Calculated properties

Within r2SCAN+rVV10 with HSE06 band edges, O on Sb's site in InGa2Sb3 [Cc] (site 4a at 0.37 0.41 0.11, in the growth that favours it most) is found to have a ΔEf(q = +1) with the Fermi energy at the VBM of 2.22 eV, a ΔEf(q = -1) with the Fermi energy at the VBM of 2.56 eV, a ΔEf(q = -2) with the Fermi energy at the VBM of 3.94 eV and a ΔEf(q = -3) with the Fermi energy at the VBM of 4.70 eV. Within r2SCAN with HSE06 band edges, W_i in scheelite-type calcium tungsten oxide (under the most favorable growth conditions for the defect) (remark: further charges may be stable) is found to have a ΔEf(q = +4) with the Fermi energy at the VBM of -7.43 eV, a ΔEf(q = +3) with the Fermi energy at the VBM of -5.34 eV, a ΔEf(q = +2) with the Fermi energy at the VBM of -3.02 eV and a ΔEf(q = 0) with the Fermi energy at the VBM of 4.31 eV. Within r2SCAN+rVV10 with HSE06 band edges, V_K in potassium μ-oxo-bis(pentachlororuthenate(IV)) [I4/mmm] (4c site (0, 0.5, 0), in equilibrium with the host's decomposition products) is found to have a ΔEf(q = +1) with the Fermi energy at the VBM of 2.43 eV and a ΔEf(q = -1) with the Fermi energy at the VBM of 2.50 eV. Tb_i in BaTb2S4 [Pnma] (under the most favorable growth conditions for the defect) was studied in r2SCAN+rVV10 with HSE06 band edges (remark: further charges may be stable), where its ΔEf(q = +3) with the Fermi energy at the VBM equals -3.40 eV. F_Se in AgGaSiSe4 [I-4] (under the most favorable growth conditions for the defect) was studied in r2SCAN+rVV10 with HSE06 band edges, where its ΔEf(q = +1) with the Fermi energy at the VBM equals 0.22 eV and its ΔEf(q = -1) with the Fermi energy at the VBM equals 3.07 eV. Within r2SCAN with HSE06 band edges, Br on Se's site in LiGeSe2 [P-1] (site 2i at 0.26 0.66 0.07, in the growth that favours it most) (remark: further charges may be stable) is found to have a ΔEf(q = +1) with the Fermi energy at the VBM of -0.35 eV and a ΔEf(q = -1) with the Fermi energy at the VBM of 2.39 eV. Ag_As in K2AgAs3Se6 [P2_1/c] (lattice site 4e (0.28, 0.09, 0.66), growth environment where the defect forms most readily) was studied in r2SCAN+rVV10 with HSE06 band edges, where its ΔEf(q = +2) with the Fermi energy at the VBM equals 1.56 eV, its ΔEf(q = +1) with the Fermi energy at the VBM equals 0.96 eV, its ΔEf(q = 0) with the Fermi energy at the VBM equals 1.07 eV, its ΔEf(q = -1) with the Fermi energy at the VBM equals 1.88 eV and its ΔEf(q = -2) with the Fermi energy at the VBM equals 2.96 eV. Within r2SCAN+rVV10 with HSE06 band edges, K on Ba's site in BaTeS3 [Pnma] (in the growth that favours it most) is found to have a ΔEf(q = -1) with the Fermi energy at the VBM of 1.16 eV. Within r2SCAN with HSE06 band edges, V_O in La2OSeF2 [R-3m] (under the most favorable growth conditions for the defect) (remark: further charges may be stable) is found to have a ΔEf(q = +2) with the Fermi energy at the VBM of -3.73 eV, a ΔEf(q = +1) with the Fermi energy at the VBM of -1.72 eV, a ΔEf(q = 0) with the Fermi energy at the VBM of 1.28 eV, a ΔEf(q = -1) with the Fermi energy at the VBM of 4.32 eV and a ΔEf(q = -2) with the Fermi energy at the VBM of 7.80 eV. F on S's site in Cd5TeS4 [I-4m2] (site 4f at 0 0.5 0.05, in the growth that favours it most) was studied in r2SCAN+rVV10 with HSE06 band edges (remark: further charges may be stable), where its ΔEf(q = +1) with the Fermi energy at the VBM equals 0.17 eV and its ΔEf(q = -1) with the Fermi energy at the VBM equals 2.81 eV. Within r2SCAN+rVV10 with HSE06 band edges, H_i in β-thallium tellurite (under the most favorable growth conditions for the defect) is found to have a ΔEf(q = +1) with the Fermi energy at the VBM of -0.98 eV and a ΔEf(q = -1) with the Fermi energy at the VBM of 3.83 eV. Ho on Ca's site in Ca2SiB2O7 [P-421m] (in the growth that favours it most) was studied in r2SCAN with HSE06 band edges (remark: further charges may be stable), where its ΔEf(q = +1) with the Fermi energy at the VBM equals -3.84 eV and its ΔEf(q = -1) with the Fermi energy at the VBM equals 8.69 eV. Within r2SCAN with HSE06 band edges, C on P's site in α-FeP4 [P21/c] (site 4e at 0.49 0.22 0.97, in the growth that favours it most) is found to have a ΔEf(q = 0) with the Fermi energy at the VBM of 2.29 eV and a ΔEf(q = -1) with the Fermi energy at the VBM of 3.07 eV. Si_Mg in beta-NaFeO2-type magnesium silicon nitride (under the most favorable growth conditions for the defect) was studied in r2SCAN with HSE06 band edges, where its ΔEf(q = +2) with the Fermi energy at the VBM equals -3.89 eV, its ΔEf(q = +1) with the Fermi energy at the VBM equals 0.16 eV, its ΔEf(q = 0) with the Fermi energy at the VBM equals 3.83 eV, its ΔEf(q = -1) with the Fermi energy at the VBM equals 8.62 eV, its ΔEf(q = -2) with the Fermi energy at the VBM equals 13.62 eV and its ΔEf(q = -3) with the Fermi energy at the VBM equals 19.53 eV. Within r2SCAN with HSE06 band edges, Zr_La in LaBiCu2O2S2 [P4mm] (under the most favorable growth conditions for the defect) is found to have a ΔEf(q = +1) with the Fermi energy at the VBM of 0.96 eV and a ΔEf(q = 0) with the Fermi energy at the VBM of 2.38 eV. Within r2SCAN with HSE06 band edges, Se on As's site in TaRuAs [F-43m] (in the growth that favours it most) is found to have a ΔEf(q = +1) with the Fermi energy at the VBM of 0.47 eV and a ΔEf(q = 0) with the Fermi energy at the VBM of 1.79 eV. Within r2SCAN with HSE06 band edges, V_Ge in wurtzite-derived cadmium germanium nitride (in equilibrium with the competing phases the host would decompose into) is found to have a ΔEf(q = +2) with the Fermi energy at the VBM of 2.52 eV, a ΔEf(q = 0) with the Fermi energy at the VBM of 5.82 eV and a ΔEf(q = -1) with the Fermi energy at the VBM of 8.75 eV. N_O in Bi2O2(SeO4) [Ccce] (Wyckoff 16i, x = 0.16, y = 0.18, z = 0.41, at equilibrium with the decomposition phases) was studied in r2SCAN with HSE06 band edges (remark: further charges may be stable), where its ΔEf(q = +3) with the Fermi energy at the VBM equals -1.05 eV, its ΔEf(q = +2) with the Fermi energy at the VBM equals 0.89 eV, its ΔEf(q = +1) with the Fermi energy at the VBM equals 2.73 eV, its ΔEf(q = 0) with the Fermi energy at the VBM equals 5.23 eV and its ΔEf(q = -1) with the Fermi energy at the VBM equals 6.40 eV. Within r2SCAN+rVV10 with HSE06 band edges, V_O in C4H4BrN2NaO3 [C2/c] (at (0.15, 0.12, 0.37), Wyckoff 8f, μi from equilibrium with the crystal's decomposition phases) (remark: further charges may be stable) is found to have a ΔEf(q = +1) with the Fermi energy at the VBM of 1.90 eV and a ΔEf(q = 0) with the Fermi energy at the VBM of 2.23 eV. Within r2SCAN+rVV10 with HSE06 band edges, O on Sb's site in CdAl4Sb4S [R3m] (site 3a at 0 0 0.95, in the growth that favours it most) is found to have a ΔEf(q = +1) with the Fermi energy at the VBM of 2.71 eV, a ΔEf(q = 0) with the Fermi energy at the VBM of 3.49 eV, a ΔEf(q = -1) with the Fermi energy at the VBM of 3.76 eV and a ΔEf(q = -2) with the Fermi energy at the VBM of 5.82 eV. Sr vacancy in Sr3B6O11F2 [P21] (site 2a at 0.44 0.64 0.47, in the growth that favours it most) was studied in r2SCAN with HSE06 band edges, where its ΔEf(q = +1) with the Fermi energy at the VBM equals 4.92 eV, its ΔEf(q = -1) with the Fermi energy at the VBM equals 5.83 eV and its ΔEf(q = -2) with the Fermi energy at the VBM equals 8.14 eV. Within r2SCAN+rVV10 with HSE06 band edges, F_Se in gamma-Sr2GeSe4 (4b lattice site, (x, y, z) = (0.25, 0.08, 0.81), growth limit where this defect forms most easily) (remark: further charges may be stable) is found to have a ΔEf(q = +1) with the Fermi energy at the VBM of -0.23 eV, a ΔEf(q = 0) with the Fermi energy at the VBM of 1.54 eV and a ΔEf(q = -1) with the Fermi energy at the VBM of 3.15 eV. Within r2SCAN with HSE06 band edges, Cl_O in Y2ZnO4 [C2/m] (4i, frac. coords. 0.3 0 0.93, growth conditions minimizing the defect's E_form) is found to have a ΔEf(q = +1) with the Fermi energy at the VBM of -1.65 eV, a ΔEf(q = 0) with the Fermi energy at the VBM of 1.58 eV and a ΔEf(q = -1) with the Fermi energy at the VBM of 3.97 eV. Within r2SCAN+rVV10 with HSE06 band edges, V_Hg in HgCd2S3 [Cmc2_1] (under the most favorable growth conditions for the defect) (remark: further charges may be stable) is found to have a ΔEf(q = +4) with the Fermi energy at the VBM of 1.33 eV, a ΔEf(q = +2) with the Fermi energy at the VBM of 1.31 eV, a ΔEf(q = +1) with the Fermi energy at the VBM of 2.10 eV, a ΔEf(q = 0) with the Fermi energy at the VBM of 2.40 eV, a ΔEf(q = -1) with the Fermi energy at the VBM of 2.97 eV and a ΔEf(q = -2) with the Fermi energy at the VBM of 3.75 eV. Within r2SCAN with HSE06 band edges, Zn_Cd in ordered Cd0.25Zn0.75S [P-43m] (under the most favorable growth conditions for the defect) (remark: Its formation energy is below zero at every Fermi level, so either the crystal takes up this defect in bulk, or a competing phase that would limit it isn't listed) is found to have a ΔEf(q = +2) with the Fermi energy at the VBM of 0.52 eV and a ΔEf(q = 0) with the Fermi energy at the VBM of -0.14 eV. V_Ba in BaSi2O2N2 [Pbcn] (under the most favorable growth conditions for the defect) was studied in r2SCAN with HSE06 band edges (remark: further charges may be stable), where its ΔEf(q = -1) with the Fermi energy at the VBM equals 5.78 eV and its ΔEf(q = -2) with the Fermi energy at the VBM equals 6.73 eV. Within r2SCAN+rVV10 with HSE06 band edges, N_Se in ordered BaSe0.8S0.2 [Immm] (Wyckoff site 4j, x = 0.5, y = 0, z = 0.1, optimal growth conditions for forming the defect) is found to have a ΔEf(q = +1) with the Fermi energy at the VBM of 1.00 eV, a ΔEf(q = 0) with the Fermi energy at the VBM of 1.71 eV and a ΔEf(q = -1) with the Fermi energy at the VBM of 3.44 eV. Pd_Bi in BiCuPdSe3 [P2_12_12_1] (under the most favorable growth conditions for the defect) was studied in r2SCAN with HSE06 band edges (remark: further charges may be stable), where its ΔEf(q = 0) with the Fermi energy at the VBM equals 1.07 eV, its ΔEf(q = -1) with the Fermi energy at the VBM equals 1.92 eV, its ΔEf(q = -2) with the Fermi energy at the VBM equals 3.04 eV and its ΔEf(q = -3) with the Fermi energy at the VBM equals 4.28 eV. Sn_i in BaGaSnH [P3m1] (in equilibrium with the competing phases the host would decompose into) was studied in r2SCAN with HSE06 band edges, where its ΔEf(q = +2) with the Fermi energy at the VBM equals 2.90 eV, its ΔEf(q = +1) with the Fermi energy at the VBM equals 3.71 eV and its ΔEf(q = 0) with the Fermi energy at the VBM equals 4.53 eV. Within r2SCAN with HSE06 band edges, H_i in SrLaMgTaO6 [Pc] (under the most favorable growth conditions for the defect) is found to have a ΔEf(q = +1) with the Fermi energy at the VBM of -1.66 eV and a ΔEf(q = -1) with the Fermi energy at the VBM of 6.42 eV. O_i in α-Ga4GeO8 [C2/m] (under the most favorable growth conditions for the defect) was studied in r2SCAN with HSE06 band edges, where its ΔEf(q = +1) with the Fermi energy at the VBM equals 1.64 eV, its ΔEf(q = 0) with the Fermi energy at the VBM equals 3.12 eV, its ΔEf(q = -1) with the Fermi energy at the VBM equals 6.12 eV and its ΔEf(q = -2) with the Fermi energy at the VBM equals 8.11 eV. Within r2SCAN+rVV10 with HSE06 band edges, interstitial N in 2H-WS2 [P63/mmc] (in the growth that favours it most) is found to have a ΔEf(q = +1) with the Fermi energy at the VBM of 3.76 eV, a ΔEf(q = 0) with the Fermi energy at the VBM of 3.54 eV and a ΔEf(q = -1) with the Fermi energy at the VBM of 4.21 eV.